DFT results

Task: estimate the DFT (r2SCAN) result for tetragonal ZnNi2Fe (No. 123).
Answer: shear modulus 64 GPa and modulus of elasticity in tension 172 GPa

Task: estimate the r²SCAN+rVV10 result for monoclinic Ag2SiSe3 (No. 9).
Answer: shear modulus 17.5 GPa, modulus of elasticity in tension 45.9 GPa, Poisson's ratio ν 0.31, crystallographic density Dx 5.77 g/cc, bulk modulus (K) 36.3 GPa and universal anisotropic index 1.6

Task: estimate the DFT (r2SCAN) result for cubic InNbCo2 (No. 225).
Answer: shear modulus 92.6 GPa, modulus of elasticity in tension 238 GPa, Poisson's ratio ν 0.28, crystallographic density Dx 9.34 g/cc, bulk modulus (K) 182 GPa and universal anisotropic index 0.38

Task: estimate the r²SCAN+U result for triclinic FeSn2V3P6O24 (No. 1).
Answer: shear modulus 45.7 GPa, modulus of elasticity in tension 104 GPa, Poisson's ratio ν 0.14, crystallographic density Dx 3.64 g/cc, bulk modulus (K) 45.1 GPa and universal anisotropic index 0.56

Task: estimate the DFT (r2SCAN) result for GaAlSb2 (P-4m2).
Answer: shear modulus 33 GPa and modulus of elasticity in tension 83 GPa

Q: What does DFT (PBEsol) give for BiNiTe (Pmn21)?
A: The shear modulus is 36 GPa and the modulus of elasticity in tension is 95 GPa.

Task: estimate the DFT (r2SCAN) result for tetragonal GaNi4Hf4Ge2Sb (No. 121).
Answer: shear modulus 90 GPa and modulus of elasticity in tension 224 GPa

Q: What does DFT (r2SCAN) give for monoclinic Al3Co7 (No. 12)?
A: The shear modulus is 108 GPa, the modulus of elasticity in tension is 270 GPa, the Poisson's ratio ν is 0.25, the crystallographic density Dx is 7.17 g/cc, the bulk modulus (K) is 178 GPa and the universal anisotropic index is 0.88.